| formula | space group | case | method | result |
|---|---|---|---|---|
| B27 titanium monosilicide | - | (100)-plane biaxial strain: +1.6% | r²SCAN | d_max from Si to its first coordination shell 2.750 Å; strain perpendicular to the (100) plane -1.279 % |
| monoclinic Si5S6 | No. 12 | +0.8% uniaxial deformation along [100] | r²SCAN | d_max from Si to its first coordination shell 2.820 Å; average strain perpendicular to the loading direction 0.080 % |